First-principles data

Within r2SCAN, CrCoP (210) in Pnma (P termination above Cr) is found to have a mean surface energy of 1.74 J/m² and a mean tensile surface stress averaged over directions of 1.6 N/m.

CsTlNiBr6 in P312 was studied in r²SCAN+U+rVV10, where its energy above hull equals 59 meV/atom, its density equals 4.42 g/cm³ and its formation energy with spin-orbit coupling equals -0.906 eV/atom.

Within r2SCAN, ScPtZn11 in C2/m is found to have a width of hyperbolic range of 0.00 eV and a mean interband ε2 from 800 to 2500 nm of 48.

VFe4Co in P4/mmm was studied in r2SCAN, where its states at the Fermi level per eV per atom of its element (V 3d) equals 0.43, its states at the Fermi level per eV per atom of its element (Fe 3d) equals 0.45 and its states at the Fermi level per eV per atom of its element (Co 3d) equals 0.27.

Ca3Y in R-3m was studied in r2SCAN, where its plasma frequency equals 1.92 eV, its rms Fermi velocity equals 2.49 ×10⁵ m/s, its resistivity times mean free path equals 38.5 ×10⁻¹⁶ Ω m², its lowest plasma frequency equals 1.29 eV, its highest plasma frequency equals 2.16 eV and its resistivity times mean free path along best axis equals 33.4 ×10⁻¹⁶ Ω m².

Y3Rh2Pt in P4/mmm was studied in r2SCAN, where its states at the Fermi level equals 0.52 per eV per atom.

Sc substituting for Zr in ZrNi2Al5 in C2/m (1 in 4) was studied in PET-OMat-S (machine-learned potential), where its substitution energy equals 0.32 eV.

Within r²SCAN+rVV10 with HSE06 band edges, Pm-3m FeNi3(100) on I-42m Zr3GeO8(001) (remark: this method failed a lab check: a barrier's change between two metals on one substrate) is found to have an electron barrier of 2.41 eV and a hole barrier of 3.30 eV.

Within r²SCAN+DMFT at 600 K with a fixed double counting, paramagnetic, D019 Fe3Sn in P63/mmc is found to have a paramagnet's gap by DMFT of 0.0 eV, a largest instantaneous local moment along one axis by DMFT of 2.35 μB and a paramagnet's largest lasting local moment along one axis by DMFT of 1.80 μB.

KMnAs in P4/nmm was studied in r²SCAN+rVV10, where its bulk over shear modulus equals 1.52, its longitudinal sound speed equals 3.98 km/s, its transverse sound speed equals 2.36 km/s, its mean sound speed equals 2.61 km/s, its Debye temperature equals 269 K and its minimum lattice thermal conductivity equals 0.58 W/(m K).

Within r2SCAN, CrAsSe in Pca21 is found to have an electron mass (along c) of 0.59 m_e, an electron mass (along a) of 0.82 m_e and an electron mass (along b) of 0.85 m_e.

Within PBEsol, Cs2ZnTiTe4 in I-42m is found to have an elastic constant C33 of 53.03 GPa, an elastic constant C44 of 11.58 GPa, a Poisson's ratio (Hill average) of 0.266, a longitudinal speed of sound in a polycrystal of 2.544 km/s, a transverse speed of sound in a polycrystal of 1.436 km/s and an elastic Debye temperature of 145.0 K.